Simulation summary

| crystal | space group | theory | result |
|---|---|---|---|
| MgO | Fm3̄m | DFT-LDA | unit cell volume 73.09 Å³; number of formula units Z 4 |
| GaIn₃As₃P | Pmm2 | DFT (PBEsol) | unit cell volume (8 atoms) 207.9 Å³ |
| ZrTeHBr | R3m | rVV10 | unit cell volume (hexagonal axes, Z = 3) 259.2 Å³ |
| CaC₂-I | - | r2SCAN meta-GGA | unit cell volume (Z = 2) 96.07 Å³ |
| Zr₂Nb₂N₃ | I4/mmm | PET-OMat-S (machine-learned potential) | unit cell volume (14 atoms) 181.0 Å³; volume per atom 12.93 Å³ |
| V5CrMn4 | P4/mmm | r2SCAN meta-GGA | unit cell volume 129.5 Å³; number of atoms in the cell 10 |
| NbYO₄ | Ima2 | r2SCAN+U | unit cell volume 294.7 Å³; number of formula units Z 4 |
| USSe | Pnma | DFT (PBEsol) | unit cell volume 244.9 Å³; number of atoms in the cell 12 |
| NiScSi | P6₃mc | r2SCAN meta-GGA | unit cell volume (Z = 2) 89.40 Å³; volume per atom 14.90 Å³ |
| AgNiPd3Se4 | P21 | r2SCAN meta-GGA | unit cell volume 327.1 Å³; number of formula units Z 2 |
| TaRuZnO₆ | P4₂nm | r2SCAN meta-GGA | unit cell volume 199.6 Å³; number of atoms in the cell 18 |
| sillenite-type AlBi₁₂O₂₀ | - | r2SCAN meta-GGA | unit cell volume (66 atoms) 1032 Å³ |
| Bi₃Te | Pmmn | r2SCAN+rVV10 | unit cell volume (Z = 2) 268.2 Å³; volume per atom 33.53 Å³ |
| CsZnAs | P4/nmm | DFT (PBEsol) | unit cell volume (Z = 2) 166.1 Å³ |
| SnZnN₂ | Pmc2₁ | SevenNet-l3i5 (machine-learned potential) | unit cell volume (Z = 2) 111.4 Å³; volume per atom 13.93 Å³ |
| Mg₂SiO₄ | Pbam | HSE06 hybrid DFT | unit cell volume 122.5 Å³; number of formula units Z 2 |
| KF₂ | I4/mmm | PET-OMat-S (machine-learned potential) | unit cell volume (6 atoms) 107.7 Å³ |
| Pt₃ScY₂ | Immm | r2SCAN meta-GGA | unit cell volume (12 atoms) 246.0 Å³ |
| FeRh2Al3 | P4/mmm | optB86b-vdW | unit cell volume 76.44 Å³; number of atoms in the cell 6; volume per atom 12.74 Å³ |
| ilmenite NaSbO₃ | - | MACE-MPA-0 (machine-learned potential) | unit cell volume (hexagonal axes) 400.8 Å³; number of formula units Z 6 |
| NiPdCo₄ | P3m1 | EAM (force field) | unit cell volume (6 atoms) 71.10 Å³; volume per atom 11.85 Å³ |
| Rh₆MoLi | P6̄m2 | r2SCAN meta-GGA | unit cell volume (Z = 1) 109.1 Å³; volume per atom 13.64 Å³ |
| Hf₃KTe₆ | C2/m | r2SCAN meta-GGA | unit cell volume (20 atoms) 739.4 Å³; volume per atom 36.97 Å³ |
| NbTaAs₂ | P3m1 | PET-MAD-S 1.6 (machine-learned potential) | unit cell volume 150.3 Å³; number of formula units Z 2 |